DFT results

Formula, Space group, System, Method, Result
Mg4SnGeO8, P3m1, -, MACE-MPA-0 (machine-learned potential), lowest optical phonon at the zone centre (negative if imaginary) 80.67 cm⁻¹
Ni2AuZn3, P4/mmm, -, hybrid DFT (HSE06), lowest optical phonon at the zone centre (negative if imaginary) 51.32 cm⁻¹
Tl2SCl6, Immm, on the lattice of K2SCl6, DFT (r2SCAN), lowest optical phonon at the zone centre (negative if imaginary) 31.35 cm⁻¹
Ag6Bi2SC4O16, Fd-3, -, MACE-MPA-0 (machine-learned potential), lowest optical phonon at the zone centre (negative if imaginary) -86.91 cm⁻¹
HfNbAg, P4/nmm, -, MACE-MPA-0 (machine-learned potential), lowest optical phonon at the zone centre (negative if imaginary) 64.47 cm⁻¹
Ru2CoAl3, Cmmm, -, SevenNet-l3i5 (machine-learned potential), lowest optical phonon at the zone centre (negative if imaginary) 115.7 cm⁻¹
CaY4Se7, Cm, -, DFT (r2SCAN), lowest optical phonon at the zone centre (negative if imaginary) 26.38 cm⁻¹; mean electronic relative permittivity 6.877; long-wavelength refractive index (mean over directions) 2.622
CaTeO4, I41/a, -, DFT-PBEsol, lowest optical phonon at the zone centre (negative if imaginary) 89.23 cm⁻¹; mean electronic relative permittivity 4.093; long-wavelength refractive index (mean over directions) 2.023; birefringence (extraordinary less ordinary index) 0.014
CaMgZnAl, F-43m, -, DFT (LDA), lowest optical phonon at the zone centre (negative if imaginary) 119.3 cm⁻¹
ordered MoSn0.5Si0.5, R3m, -, PET-OMat-S (machine-learned potential), lowest optical phonon at the zone centre (negative if imaginary) 103.4 cm⁻¹
HfZr2TiO8, Pm, at 1.5 GPa, DFT-PBEsol, lowest optical phonon at the zone centre (negative if imaginary) -45.12 cm⁻¹; mean electronic relative permittivity 3.412; long-wavelength refractive index (mean over directions) 1.847
Al4BP5, R3m, on the lattice of Al4BAs5, DFT (r2SCAN), lowest optical phonon at the zone centre (negative if imaginary) 81.97 cm⁻¹
Ga6SbAs5, Cm, -, DFT-PBEsol, lowest optical phonon at the zone centre (negative if imaginary) 46.60 cm⁻¹
A15 V3As, Pm-3n, -, HISS, lowest optical phonon at the zone centre (negative if imaginary) 160.9 cm⁻¹
LaY2NO2, P-3m1, -, MACE-MPA-0 (machine-learned potential), lowest optical phonon at the zone centre (negative if imaginary) 95.83 cm⁻¹
Li3Sb, Fm-3m, +1.2% shear strain between [110] and [001], DFT-PBEsol, lowest optical phonon at the zone centre (negative if imaginary) 172.0 cm⁻¹
Sb2Te2Se, Immm, -, DFT (r2SCAN), lowest optical phonon at the zone centre (negative if imaginary) -69.71 cm⁻¹
NbTa2Ge2Si4, C222, -, DFT-PBEsol, lowest optical phonon at the zone centre (negative if imaginary) 103.0 cm⁻¹; electron-phonon coupling constant λ 0.443; electrons' mean free path at 300 K 6.131 nm
CuPtAgAl, F-43m, -, hybrid DFT (HSE06), lowest optical phonon at the zone centre (negative if imaginary) 115.5 cm⁻¹
ZrTiSi, Ima2, -, DFT-PBEsol, lowest optical phonon at the zone centre (negative if imaginary) 158.3 cm⁻¹; electron-phonon coupling constant λ 0.212; electrons' mean free path at 300 K 7.908 nm
BaBi2O4, R-3m, -, r2SCAN+D3(BJ), lowest optical phonon at the zone centre (negative if imaginary) 40.35 cm⁻¹
Cd2Zn2Se3Te, Pm, +4.5% shear strain between [001] and [010], hybrid DFT (HSE06), lowest optical phonon at the zone centre (negative if imaginary) 37.84 cm⁻¹
In2Ga2AsP2Sb, P2, at 2 GPa, DFT (r2SCAN), lowest optical phonon at the zone centre (negative if imaginary) 55.19 cm⁻¹
ordered Mg0.75Cd0.25Te, P-43m, -, BLYP, lowest optical phonon at the zone centre (negative if imaginary) 49.79 cm⁻¹